Computed values

1. cubic Ni8RhS8 [Fm-3m]: r2SCAN meta-GGA saturation magnetisation μ_0M_s 0.17 T, spin polarization of the density of states at the Fermi level 55 %
2. Sr3Ca5Mn5Ti3O24 [P1]: r2SCAN+U saturation magnetisation μ_0M_s 0.080 T
3. Mg2NiPd9 [P4/mmm]: r2SCAN meta-GGA saturation magnetisation μ_0M_s 0.15 T
4. Mn3InI8 [R-3m]: r2SCAN+U+rVV10 saturation magnetisation μ_0M_s 0.40 T, spin polarization of the density of states at the Fermi level -28 %
5. monoclinic CoTi2O2(PO4)2 [P2_1/c]: r2SCAN+U saturation magnetisation μ_0M_s 0.20 T
6. VFe3Pt12 [P4/mmm]: r2SCAN meta-GGA saturation magnetisation μ_0M_s 0.30 T, spin polarization of the density of states at the Fermi level 3 %
7. hexagonal Ba5Nb3O3F20 [P6_3/m]: r2SCAN meta-GGA saturation magnetisation μ_0M_s 0.024 T
8. tetragonal Ti5CoRh4 [P4/mmm]: r2SCAN meta-GGA saturation magnetisation μ_0M_s 0.16 T, spin polarization of the density of states at the Fermi level 23 %
9. cubic Ni21Si2B6 [Fm-3m]: r2SCAN meta-GGA saturation magnetisation μ_0M_s 0.055 T, spin polarization of the density of states at the Fermi level -16 %
10. Tutton salt Tl2Cu(SeO4)2·6H2O: r2SCAN+U saturation magnetisation μ_0M_s 0.033 T
11. rhombohedral MgMn2F6 [R-3]: r2SCAN+U saturation magnetisation μ_0M_s 0.86 T
12. monoclinic Na2Cr2USe6 [C2/m]: r2SCAN meta-GGA saturation magnetisation μ_0M_s 0.35 T